* Ir3Ge2Te (No. 62), (0 1 0) face: r2SCAN+rVV10 surface energy per unit area 1.28 J/m²